DFT results

We ran SCAN on Hg3ZnS2Te2 in P3m1 and found that its enthalpy of formation is -0.2 eV/atom. When cubic LaMgFe₄ in F4̄3m is calculated with DFT (r2SCAN), the enthalpy of formation is 0.2 eV/atom. When trigonal PbAlOsO₆ in P312 is calculated with DFT (r2SCAN), the enthalpy of formation is -1.7 eV/atom. When monoclinic Au₂GeBr₆ in C2/c is calculated with r²SCAN+rVV10, the enthalpy of formation is -0.4 eV/atom.